First-principles data

With r2SCAN+rVV10, we obtain for BaZn2SnCl8 (space group P-3, #147) a mean Ba Bader volume of 29.3 Å^3, a mean Zn Bader volume of 12.2 Å^3, a mean Sn Bader volume of 23.1 Å^3 and a mean Cl Bader volume of 30.2 Å^3.